[r2SCAN] tetragonal Sr2NiRh3Sb4 (No. 115): Ni 3d PDOS per atom integrated over occupied states = 9.0, band center ε_3d − E_F of occupied Ni states = -1.61 eV, Rh 4d PDOS per atom integrated over occupied states = 8.6, band center ε_4d − E_F of occupied Rh states = -2.53 eV, Sb 5s PDOS per atom integrated over occupied states = 1.6, band center ε_5s − E_F of occupied Sb states = -10.04 eV
[r2SCAN] tetragonal Hf4RhIn (No. 123): In 5p PDOS per atom integrated over occupied states = 2.3, band center ε_5p − E_F of occupied In states = -3.08 eV